DFT results

Compound, Symmetry, Theory, Result
tetragonal Mg2KCs2Br7, "I4/mmm, #139", r²SCAN+rVV10, hole mass (in the ab plane) 3.4 m_e
tetragonal Rb4SeS, "P4/mmm, #123", r²SCAN+rVV10, hole mass (in the ab plane) 5.1 m_e; hole mass (along c) 5.0 m_e
spiroffite (Mn2Te3O8), -, r²SCAN+U, hole mass (at 9° from c) 5.7 m_e; hole mass (at 9° from the normal to the bc plane) 17 m_e
bikitaite (LiAlSi2O6·H2O), "P1, #1", r²SCAN, hole mass (at 10° from [011]) 2.7 m_e; hole mass (at 10° from the normal to the bc plane) 3.7 m_e
orthorhombic In5Ba2As5, "Pnma, #62", r²SCAN+rVV10, hole mass (along a) 0.29 m_e; hole mass (along b) 0.99 m_e; hole mass (along c) 20 m_e
trigonal CeB12H12, "P31c, #159", r²SCAN, hole mass (in the ab plane) 37 m_e; hole mass (along c) 17 m_e
Co3MnO8, R-3m, r²SCAN+U+rVV10, hole mass (in the ab plane) 3.0 m_e; hole mass (along c) 1.9 m_e
monoclinic V3Tl2Br8, "C2/m, #12", r²SCAN+U+rVV10, hole mass (along b) 3.7 m_e; hole mass (along a) 12 m_e
tetragonal Mg2RbCs2Br7, "I4/mmm, #139", r²SCAN+rVV10, hole mass (in the ab plane) 3.4 m_e; hole mass (along c) 42 m_e
monoclinic NdRbP4O12, "P2_1/c, #14", r²SCAN, hole mass (at 7° from a) 18 m_e; hole mass (along b) 38 m_e
monoclinic Rh3PtAg3O8, "C2/m, #12", r²SCAN, hole mass (at 3° from a) 2.3 m_e; hole mass (along b) 3.0 m_e; hole mass (at 3° from the normal to the ab plane) 6.7 m_e
tetragonal BeTe, "P4_2/mnm, #136", r²SCAN, hole mass (in the ab plane) 0.48 m_e; hole mass (along c) 0.97 m_e
tetragonal BaCuCm2O5, "P4/mbm, #127", r²SCAN, hole mass (in the ab plane) 9.9 m_e; hole mass (along c) 9.0 m_e
Cs3BaPb2Cl9, P-3m1, r²SCAN+rVV10, hole mass (in the ab plane) 0.68 m_e; hole mass (along c) 0.67 m_e
Dy3CuSiSe7, P63, r²SCAN, hole mass (in the ab plane) 0.74 m_e; hole mass (along c) 3.7 m_e
monoclinic PaNaRb2Se4, "P2/m, #10", r²SCAN+rVV10, hole mass (at 3° from the normal to the ab plane) 1.4 m_e; hole mass (along b) 1.8 m_e; hole mass (at 3° from a) 5.1 m_e
monoclinic C6H4N2O7U, "C2, #5", r²SCAN+rVV10, hole mass (at 18° from c) 9.3 m_e; hole mass (along b) 16 m_e; hole mass (at 18° from the normal to the bc plane) 39 m_e
trigonal WAlLaO6, "P312, #149", r²SCAN, hole mass (in the ab plane) 6.8 m_e; hole mass (along c) 2.1 m_e
rhombohedral NbBaF6, "R-3m, #166", r²SCAN, hole mass (in the ab plane) 28 m_e
rhombohedral Ca3Sc2Se6O18, "R-3c, #167", r²SCAN, hole mass (in the ab plane) 34 m_e; hole mass (along c) 12 m_e
B-type Tb2O3, -, r²SCAN, hole mass (along b) 2.5 m_e; hole mass (at 2° from [101]) 3.3 m_e; hole mass (at 22° from c) 7.3 m_e
MnBr2, R-3m, r²SCAN+U+rVV10, hole mass (in the ab plane) 1.6 m_e
VBr4, P-42m, r²SCAN+U+rVV10, hole mass (in the ab plane) 3.6 m_e; hole mass (along c) 11 m_e
monoclinic C17H20O, "Cc, #9", r²SCAN+rVV10, hole mass (along b) 14 m_e; hole mass (at 3° from the normal to the ab plane) 17 m_e
SrCa2US6, R3, r²SCAN+rVV10, hole mass (in the ab plane) 3.9 m_e; hole mass (along c) 8.8 m_e
Ag2TeCl6, R-3, r²SCAN+rVV10, hole mass (in the ab plane) 2.4 m_e; hole mass (along c) 3.8 m_e
triclinic TiAgO3, "P-1, #2", r²SCAN, hole mass (at 7° from [1−10]) 3.1 m_e; hole mass (at 31° from the normal to the bc plane) 12 m_e; hole mass (at 9° from c) 23 m_e
triclinic AcPuO6H2, "P-1, #2", r²SCAN, hole mass (at 10° from [1−1−1]) 8.5 m_e; hole mass (at 13° from [1−11]) 10 m_e; hole mass (at 21° from [11−1]) 25 m_e
Li4CoSiO6, C2, r²SCAN+U, hole mass (along [101]) 1.2 m_e; hole mass (along b) 2.6 m_e; hole mass (at 3° from [10−1]) 12 m_e
monoclinic NaSbBr4, "C2/c, #15", r²SCAN+rVV10, hole mass (along b) 1.2 m_e; hole mass (at 12° from c) 1.4 m_e; hole mass (at 12° from the normal to the bc plane) 6.7 m_e
MnPa2S6, Pnnm, r²SCAN+rVV10, hole mass (along b) 3.2 m_e; hole mass (along a) 12 m_e; hole mass (along c) 21 m_e
orthorhombic ZnCaOSe, "Pca2_1, #29", r²SCAN, hole mass (along c) 0.91 m_e; hole mass (along a) 2.2 m_e; hole mass (along b) 31 m_e